First-principles data

* GdHCl (R-3m): r²SCAN+rVV10 exfoliation energy normalised by in-plane area 13.7 meV Å⁻²